DFT results

Calculations on the barium protactinium niobium oxide BaPaNbO6 (#182) with r2SCAN yield a magnetic moment per formula unit of 0.00 μB.

With r2SCAN, we obtain for the molybdenum rhodium boride MoRh2B2 (#9) a magnetic moment per formula unit of 0.00 μB.

Calculations on CuGa2AsS2 (#119) with r2SCAN yield a magnetic moment per formula unit of 0.00 μB.

With r2SCAN+rVV10, we obtain for SiICl (#11) a magnetic moment per formula unit of 0.00 μB.

With r2SCAN+rVV10, we obtain for the iron sulfide Fe4S3 (#129) a magnetic moment per formula unit of 0.00 μB.

Calculations on AlMo3N5 (Pmc21) with r2SCAN yield a magnetic moment per formula unit of 0.00 μB.

Calculations on Pt3Bi4Te2 (P31m) with PBEsol yield a magnetic moment per formula unit of 0.00 μB.

Calculations on the palladium tin antimonide Pd2Sn3Sb (#160) with r2SCAN yield a magnetic moment per formula unit of 0.00 μB.

With HSE06, we obtain for Ga4SeS3 (#194) a magnetic moment per formula unit of 0.00 μB.

With OFR2, we obtain for intermetallic NbMnNi2 (#139) (remark: another spin order may be lower) a magnetic moment per formula unit of 2.55 μB.

Calculations on the rubidium manganese chloride RbMnCl4 (#14) with r2SCAN+U+rVV10 yield a magnetic moment per formula unit of 4.00 μB.

With PBE, we obtain for intermetallic Eu2RhIr (#38) a magnetic moment per formula unit of 13.31 μB.

Calculations on the scandium nickel silicide ScNi2Si2 (#139) with r2SCAN yield a magnetic moment per formula unit of 0.00 μB.

With HSEsol, we obtain for the potassium tin telluride K2SnTe5 (#140) a magnetic moment per formula unit of 0.00 μB.

With HSE03, we obtain for AgCrP2S6 (#13) (remark: not the ground state) a magnetic moment per formula unit of 3.0 μB.

With r2SCAN, we obtain for Na3Al3Te2O12 (#230) a magnetic moment per formula unit of 0.00 μB.

With HSE06, we obtain for the magnesium cobalt scandium oxide Mg3Co2Sc2O8 (#12) a magnetic moment per formula unit of 0.00 μB.

Calculations on Hf3AsSe3 (#176) with r2SCAN yield a magnetic moment per formula unit of 0.00 μB.

Calculations on Al2SiO5 (Pnnm) with r2SCAN+rVV10 yield a magnetic moment per formula unit of 0.00 μB.

Calculations on the calcium lanthanum hydride CaLa3H8 (#221) with r2SCAN (remark: the magnetic order is undecided) yield a magnetic moment per formula unit of 0.00 μB.

Calculations on intermetallic Pt6Ni5Al (#12) with PBEsol yield a magnetic moment per formula unit of 4.16 μB.

Calculations on SbOI (#129) with r2SCAN+rVV10 yield a magnetic moment per formula unit of 0.00 μB.

Calculations on Ni6SiAs (#123) with r2SCAN yield a magnetic moment per formula unit of 0.00 μB.

With r2SCAN, we obtain for SrNi5GeP2 (#63) a magnetic moment per formula unit of 0.00 μB.

Calculations on B2 TiBe with r2SCAN yield a magnetic moment per formula unit of 0.00 μB.

Calculations on tetragonal GeP with r2SCAN yield a magnetic moment per formula unit of 0.00 μB.

Calculations on intermetallic WFe2Pt (#119) with r2SCAN yield a magnetic moment per formula unit of 3.8 μB.

With HSE06, we obtain for the thallium barium tantalum oxide TlBa2TaO6 (#225) a magnetic moment per formula unit of 0.00 μB.

With TASK, we obtain for PuPd2Si2 (I4/mmm) (remark: not the ground state) a magnetic moment per formula unit of 5.43 μB.

With r2SCAN, we obtain for the chromium tungsten oxide CrW5O18 (#4) a magnetic moment per formula unit of 0.00 μB.

Calculations on Tl2MnZr2Se6 (C2/m) with r2SCAN+rVV10 yield a magnetic moment per formula unit of 0.00 μB.

With LDA, we obtain for intermetallic CuCo2Pd (#99) (remark: another spin order may be lower) a magnetic moment per formula unit of 3.35 μB.